Computed values

monoclinic O6S2Si [P21/c] by GGA-PBE → volume of the unit cell 227.9 Å³, number of formula units Z 2
ScPaGe2O8 [I-4m2] by r²SCAN → volume of the unit cell (Z = 2) 299.3 Å³
triclinic Hg2Se3Zn [P1] by r2SCAN+D3(BJ) → volume of the unit cell 289.6 Å³, number of atoms in the cell 12
tetragonal AlCa2FeO3P [P4/nmm] by r²SCAN → volume of the unit cell 204.8 Å³, number of formula units Z 2, volume per atom 12.80 Å³